When alpha-cristobalite SiO2 in P41212 is calculated with non-SCC DFTB (tight binding), the cell volume V (12 atoms) is 162.2 Å³.
We ran r2SCAN+rVV10 on Pb2Bi2Te5 in No. 164 and found that its volume of the unit cell is 311.5 Å³ and its number of formula units Z is 1.
We ran SCAN on KTlZn2As2 in P-3m1 and found that its unit cell volume (6 atoms) is 153.0 Å³.
We ran LDA on LaAu5 in No. 191 and found that its unit cell volume is 119.6 Å³, its number of atoms in the cell is 6 and its volume per atom is 19.94 Å³.
When gold trichloride in No. 14 is calculated with r2SCANh, the unit cell volume is 451.2 Å³, the number of atoms in the cell is 16 and the volume per atom is 28.20 Å³.
We ran BEEF-vdW on strontium yttrium niobate in No. 12 and found that its volume of the conventional unit cell is 291.3 Å³ and its number of formula units Z is 2.
When CaY2Po4 in No. 10 is calculated with r2SCAN+rVV10, the unit cell volume is 254.7 Å³ and the number of atoms in the cell is 7.
When CsSb(PO4)2 in P-3 is calculated with r2SCAN, the unit-cell volume (12 atoms) is 188.9 Å³ and the volume per atom is 15.74 Å³.
We ran r2SCAN on MgHfN2 in No. 141 and found that its volume of the conventional unit cell (16 atoms) is 177.0 Å³ and its volume per atom is 11.06 Å³.
When eta-uranium(VI) oxide is calculated with HSE06, the unit cell volume is 220.0 Å³ and the number of atoms in the cell is 16.
We ran LDA on RuNiSi2 in No. 4 and found that its unit cell volume (Z = 2) is 94.28 Å³.
We ran PET-OMat-S (machine-learned potential) on zinc-blende cadmium sulphide and found that its unit-cell volume (Z = 4) is 209.2 Å³ and its volume per atom is 26.15 Å³.
We ran r2SCAN on Li5Al10Nb3V2N20 in No. 11 and found that its cell volume V (80 atoms) is 820.8 Å³.
When Zr2CuAu3 in P4mm is calculated with PBEsol, the unit cell volume is 105.1 Å³, the number of formula units Z is 1 and the volume per atom is 17.51 Å³.
We ran r2SCAN on rubidium hexafluorobismuthate in No. 148 and found that its unit cell volume (hexagonal axes) is 630.7 Å³ and its number of formula units Z is 3.
When anatase-type stannic oxide is calculated with HSE06, the cell volume V (12 atoms) is 162.3 Å³.